Simulation summary

DFT (PBEsol) gives Ta5Co (#10) (remark: doubtful: it relaxed to a cell whose proportions differ from the given one's by over 8%) a unit cell volume of 98.48 Å³ and a number of atoms in the cell of 6.

DFT (PBEsol) predicts that Mg3Al5 (#10) has a unit cell volume (8 atoms) of 145.9 Å³.

SevenNet-0 (machine-learned potential) predicts that Rb4OSe (#123) has a unit cell volume of 216.4 Å³ and a number of atoms in the cell of 6.

PET-MAD-S 1.6 (machine-learned potential) predicts that IrPtGe2 (Pmn21) has a unit cell volume of 128.4 Å³ and a number of atoms in the cell of 8.

DFT (LDA) gives NaCl-type tin selenide a unit cell volume (8 atoms) of 204.2 Å³ and a volume per atom of 25.52 Å³.

MACE-MPA-0 (machine-learned potential) predicts that PbCaTi2O6 (#121) has a unit cell volume (Z = 2) of 241.4 Å³.

PET-OMat-S (machine-learned potential) gives BePb3S2Te2 (#160) a unit cell volume (hexagonal axes) of 817.1 Å³, a number of atoms in the cell of 24 and a volume per atom of 34.05 Å³.

DFT (r2SCAN) gives ThHg6 (#148) a unit cell volume (hexagonal axes) of 524.2 Å³, a number of atoms in the cell of 21 and a volume per atom of 24.96 Å³.

PBE+D3(BJ) gives WTaS2Se2 (#156) a unit cell volume of 115.6 Å³, a number of atoms in the cell of 6 and a volume per atom of 19.26 Å³.

r²SCAN+rVV10 gives Be3Bi2P4 (#164) a unit cell volume (Z = 1) of 156.2 Å³ and a volume per atom of 17.36 Å³.

DFT (r2SCAN) predicts that YHf2N3 (#186) has a unit cell volume (Z = 2) of 149.4 Å³.

DFT (r2SCAN) predicts that URh2Sn (#139) has a unit cell volume (Z = 2) of 149.8 Å³.

rev-vdW-DF2 predicts that thallium fluoride (#63) has a unit cell volume (8 atoms) of 184.6 Å³ and a volume per atom of 23.07 Å³.

DFT (r2SCAN) gives Cs3OsS4 (#139) a unit cell volume of 537.3 Å³ and a number of formula units Z of 2.

DFT (PBEsol) predicts that RuCo7 (#187) has a unit cell volume (Z = 1) of 85.51 Å³ and a volume per atom of 10.69 Å³.

hybrid DFT (HSE06) predicts that TlFeO(CO3) (#29) has a unit cell volume (28 atoms) of 420.8 Å³.

DFT (r2SCAN) predicts that LaWBO6 (#4) has a unit cell volume of 230.9 Å³ and a number of formula units Z of 2.

r²SCAN+rVV10 predicts that CaHgSn (#62) has a unit cell volume (Z = 4) of 313.3 Å³.

GFN1-xTB (tight binding) predicts that In2Al3P3As2 (#160) has a unit cell volume (hexagonal axes) of 700.1 Å³ and a number of atoms in the cell of 30.

PET-MAD-S 1.6 (machine-learned potential) gives Ti2GaN MAX phase a unit cell volume of 103.6 Å³ and a number of atoms in the cell of 8.

DFT (r2SCAN) gives LaGdAu2Ge2 (#156) a unit cell volume of 136.0 Å³ and a number of atoms in the cell of 6.

DFT (PBEsol) gives Pb2Si4CGe5 (R3) a unit cell volume (hexagonal axes, Z = 3) of 740.7 Å³.

DFT (LDA) predicts that ZrTaAl (#74) has a unit cell volume of 220.6 Å³, a number of formula units Z of 4 and a volume per atom of 18.38 Å³.

r²SCAN+rVV10 predicts that cadmium polonide (#216) has a unit cell volume (Z = 4) of 301.6 Å³ and a volume per atom of 37.70 Å³.